Compound, Symmetry, System, Theory, Remark, Result
TiTaNiPt, P4mm, -, r2SCAN, -, mean Bader basin volume (Ti) 9.8 Å³; mean Bader basin volume (Ta) 17.0 Å³; mean Bader basin volume (Ni) 12.9 Å³; mean Bader basin volume (Pt) 20.2 Å³
Na2Pb2InBr7, Imm2, -, r²SCAN+rVV10, -, distance to the next valence band 0.20 eV
ordered Ba0.75Ca0.25Pt2, R3m, -, r2SCAN, -, states at the Fermi level per eV per atom of its element (Ba 5d) 0.32; states at the Fermi level per eV per atom of its element (Ca 3d) 0.15; states at the Fermi level per eV per atom of its element (Pt 5d) 0.47
ZrSnS3Se, Pmn21, "freestanding sheet, layer count 1", r²SCAN+D3(BJ), -, computed smallest direct gap 1.163 eV
Ag5VO4F2, Amm2, hole transport, HSE06+SOC, -, Seebeck coefficient at 300 K (doping 1e+18 per cm³) 678 μV/K; Seebeck coefficient at 300 K (doping 1e+19 per cm³) 479 μV/K; Seebeck coefficient at 300 K (doping 1e+20 per cm³) 280 μV/K; Seebeck coefficient at 300 K (doping 1e+21 per cm³) 88 μV/K
K2LiAlH6, Fm-3m, -0.8% biaxial strain in the (001) plane, PET-OMat-S (machine-learned potential), -, volume 11.9 Å³/atom
Gd4Ni6Al23, C2/m, 155Gd Mössbauer spectrum, r2SCAN, -, mean isomer shift against a source in SmPd3 0.51 mm/s
Ru3Al2Si3, P-1, -, HSE06+SOC, -, undoped Seebeck coefficient (300 K) 571 μV/K; undoped Seebeck coefficient (600 K) 405 μV/K; undoped Seebeck coefficient (900 K) 324 μV/K
C11H11NO3S, P-1, -, HSE06, -, computed least direct gap 4.51 eV; computed band gap with spin-orbit coupling 4.49 eV
C16H17IN2O3, P-1, -, r²SCAN+rVV10 shifted to the HSE06 gap, -, refractive index at long wavelengths 1.78; electronic permittivity 3.18; refractive index at 589 nm 1.83; birefringence at long wavelengths 0.418; birefringence at 589 nm 0.479; Abbe number 20
M'-fergusonite holmium tantalate, -, -, r2SCAN, -, volume 12.1 Å³/atom
Ba3OS2, C2/c, -, r²SCAN+rVV10 shifted to the HSE06 gap, -, refractive index at 589 nm (perpendicular to the bc plane) 2.11; refractive index at 589 nm (along b) 2.12; refractive index at 589 nm (along c) 2.13
Na3Ir(NO2)6 (sodium hexanitroiridate(III)), R-3m, electron transport, HSE06+SOC, "The electrons are so heavy that they may hop rather than move in bands, which the calculation assumes", Seebeck coefficient at 900 K (doping 1e+18 per cm³) -820 μV/K; Seebeck coefficient at 900 K (doping 1e+19 per cm³) -622 μV/K; Seebeck coefficient at 900 K (doping 1e+20 per cm³) -423 μV/K; Seebeck coefficient at 900 K (doping 1e+21 per cm³) -221 μV/K
Cs2Mg2Zn6AsP5, Fmm2, -, SevenNet-l3i5 (machine-learned potential), -, formation energy -0.41 eV/atom
K3LiP2O7, C2221, -, r2SCAN, -, field gradient Vzz (Li) 0.079 ×10²¹ V/m²; field gradient's asymmetry (Li) 0.72; quadrupole coupling size (Li) 0.076 MHz; highest NQR line (Li) 0.041 MHz; field gradient Vzz (P) 6.60 ×10²¹ V/m²; field gradient's asymmetry (P) 0.13
YSbO3, R3m, pressurized to 1.5 GPa, HSE06+BSE, -, binding energy of the lowest direct exciton 0.535 eV; energy of the lowest bright exciton 4.445 eV; refractive index at 589 nm with excitons 2.120
PbLu2Br2, R-3m, -, r²SCAN+rVV10 shifted to the HSE06 gap, -, refractive index at 589 nm (across c) 1.37; refractive index at 589 nm (along c) 3.58
V4Mo, R-3m, -, r2SCAN, -, volume 13.7 Å³/atom
ZnInGaO4 (indium gallium zinc oxide), R3m, "Li at the Ga position, growth conditions giving the lowest defect formation energy", r²SCAN with HSE06 band edges, -, formation energy with Fermi level at valence band top (charge +2) 3.06 eV; formation energy with Fermi level at valence band top (charge 0) 3.44 eV; formation energy with Fermi level at valence band top (charge -1) 3.92 eV; formation energy with Fermi level at valence band top (charge -2) 5.71 eV
BaGa2UCl8, Pmmm, -, r²SCAN+rVV10, -, magnetisation 0.069 T
D03-ordered triiron aluminide, -, -, LDA, doubtful, volume 10.6 Å³/atom
BaSnSi2O6, Cmcm, for T = 300 K, r2SCAN, -, median free path (heat carriers) 23 nm; median speed (heat carriers) 2.7 km/s; median lifetime (heat carriers) 7.7 ps
Ni3CdGe2, P6/mmm, -, PBEsol+DMFT at 600 K with a fixed double counting, -, "magnetic ions' share of the states at the poorer edge of the gap by DMFT, taken as 0 if there is no gap or a wide band sets it 0.00 %"
Cs4BeBi2, R-3m, -, r²SCAN+rVV10, -, field gradient Vzz (Be) -1.04 ×10²¹ V/m²; field gradient's asymmetry (Be) 0.00; quadrupole coupling size (Be) 1.33 MHz; highest NQR line (Be) 0.663 MHz; field gradient Vzz (Bi) -6.66 ×10²¹ V/m²; field gradient's asymmetry (Bi) 0.00
ordered BeTe0.6Se0.4, I-4m2, "F at the Te position, Wyckoff position 4f (0, 0.5, 0.64), growth conditions most favorable for the defect", r²SCAN with HSE06 band edges, -, formation energy with Fermi level at valence band top (charge +1) 1.05 eV; formation energy with Fermi level at valence band top (charge 0) 2.84 eV; formation energy with Fermi level at valence band top (charge -1) 4.71 eV
AgGaSiS4, I-4, "Ga vacancy, in the growth that favours it most", r²SCAN with HSE06 band edges, further charges may be stable, formation energy with Fermi level at valence band top (charge +1) 1.61 eV; formation energy with Fermi level at valence band top (charge -1) 3.95 eV; formation energy with Fermi level at valence band top (charge -2) 5.44 eV; formation energy with Fermi level at valence band top (charge -3) 7.53 eV
Cd2Si2AsP3, C2, -, r²SCAN+SOC, -, valence spin splitting 3 meV; valence spin splitting coefficient α 0.17 eV Å; conduction spin splitting 1 meV; conduction spin splitting coefficient α 0.10 eV Å
Cs4TlPb3F12, Im-3m, -, r2SCAN, -, field gradient's asymmetry (Pb) 0.00
Zr3AuC, Cmcm, -, r2SCAN, -, states at the Fermi level 0.55 per eV per atom
CuAlGeSe4, I-4, -, GW (G0W0@r²SCAN), -, quasiparticle weight at valence top 0.71; quasiparticle weight at conduction bottom 0.76
ZrNiAl, P-62m, "(10-10) facet, Zr-terminated, with Ni beneath", r2SCAN, -, tensile surface stress averaged over directions 2.0 N/m
Sc6TaO12, R-3, -, r2SCAN, -, percent change of axes for 1 percent of volume (a) 0.36; percent change of axes for 1 percent of volume (c) 0.29